Calculated properties

Compound	Symmetry	System	Method	Remark	Result
BiSbTe3	R3m	hydrogen interstitial (H_{i})	r²SCAN+rVV10, against HSE06's band edges	-	deepest defect level measured from the nearest band edge 0.08 eV; donor level below the CBM 0.08 eV; acceptor transition level relative to the valence band maximum 0.56 eV; defect formation energy of interstitial hydrogen in the +1 charge state for E_F at the top of the valence band 1.25 eV
MgHfN2	I41/amd	lithium on the magnesium site (Li_{Mg})	a hydrogen-like model (on r²SCAN's band mass)	a hydrogen-like estimate	deepest defect level measured from the nearest band edge 0.00 eV; acceptor transition level relative to the valence band maximum 0.00 eV
Rb3GaSb2	Ibam	hydrogen interstitial (H_{i})	r²SCAN+rVV10, against HSE06's band edges	-	deepest defect level measured from the nearest band edge 0.50 eV; donor level below the CBM 0.50 eV; acceptor transition level relative to the valence band maximum 0.58 eV; defect formation energy of interstitial hydrogen in the +1 charge state for E_F at the top of the valence band 0.71 eV
In2AlAs3	C2221	hydrogen interstitial (H_{i})	r²SCAN+rVV10, against HSE06's band edges	-	deepest defect level measured from the nearest band edge 0.38 eV; donor level below the CBM 0.38 eV; acceptor transition level relative to the valence band maximum 0.83 eV; defect formation energy of interstitial hydrogen in the +1 charge state for E_F at the top of the valence band 1.11 eV